r2SCAN+SOC predicts that holes in the valence band of tetragonal Sr2MgMoO6 has a Seebeck coefficient S at T = 900 K and doping concentration 1e+18 cm⁻³ of 852 μV/K, a Seebeck coefficient S at T = 900 K and doping concentration 1e+19 cm⁻³ of 653 μV/K, a Seebeck coefficient S at T = 900 K and doping concentration 1e+20 cm⁻³ of 455 μV/K and a Seebeck coefficient S at T = 900 K and doping concentration 1e+21 cm⁻³ of 258 μV/K.